First-principles data

Task: estimate the r²SCAN result for a chemically disordered alloy of W1−xCrx (x = 0.75) (Im-3m).
Answer: formation energy 0.13 eV per atom

Q: What does r²SCAN with hybrid band edges give for amorphous Y0.8Ta0.2O1.7 on top of SiGe3 (remark: a learned potential made the glass; this method failed its lab check)?
A: The electron barrier is 2.164 eV and the hole barrier is 2.856 eV.

Q: What does r²SCAN+rVV10 give for Ti2CdN (Cmcm)?
A: The formation energy is -1.12 eV per atom.

Task: estimate the LDA result for F substituting for O in BaAuO2 (P63/mmc) (1 in 16).
Answer: density of states within about 0.4 eV of the Fermi level 1.039 states/eV per atom

Q: What does r²SCAN+rVV10 give for Tl2In2SnI6 (C2/m)?
A: The nearest neighbours (Sn–I) is 3.18 Å, the nearest neighbours (In–I) is 3.42 Å and the nearest neighbours (Tl–I) is 3.43 Å.

Task: estimate the r²SCAN result for AuGaSn (F-43m).
Answer: reflectance (450 nm) 73 %, reflectance (550 nm) 78 %, reflectance (633 nm) 74 % and reflectance (650 nm) 73 %

Task: estimate the r²SCAN result for Co2CrS4 (Imma).
Answer: bulk over shear modulus 1.87, longitudinal sound speed 6.23 km/s, transverse sound speed 3.48 km/s, mean sound speed 3.87 km/s, Debye temperature 455 K and minimum lattice thermal conductivity 1.1 W/(m K)

Task: estimate the PET-OMat-S (machine-learned potential) result for Ga substituting for Al in Hf3RhCu2Al3 (P31m) (1 in 9).
Answer: substitution energy 0.09 eV

Q: What does HSE06 give for a Fe atom occupying an Y lattice site (Fe_{Y}) in YBiO3 (R3c) (remark: further charges may be stable)?
A: The transition level above valence band (+2/+1) is 0.29 eV, the transition level below conduction band (+2/+1) is 4.01 eV, the transition level above valence band (+1/0) is 0.32 eV, the transition level below conduction band (+1/0) is 3.98 eV, the transition level above valence band (0/-1) is 2.67 eV and the transition level below conduction band (0/-1) is 1.63 eV.

Q: What does r²SCAN+rVV10 with HSE06 band edges give for a Gd atom occupying a Ga lattice site (Gd_{Ga}) in GaAlSb2 (P-4m2) (in the growth that favours it most)?
A: The formation energy with Fermi level at valence band top (charge +2) is 2.77 eV, the formation energy with Fermi level at valence band top (charge +1) is 2.46 eV and the formation energy with Fermi level at valence band top (charge 0) is 2.23 eV.

Task: estimate the r²SCAN+rVV10 result for the cubic RuAl(110)/trigonal Si3N4(10-10) interface (remark: this method failed a lab check: work of separation).
Answer: work of separation 2.53 J/m²

Q: What does r²SCAN+U give for ZnCo3Fe7GeO16 (Cm)?
A: The density is 5.37 g/cm³ and the energy above competing phases is 14 meV/atom.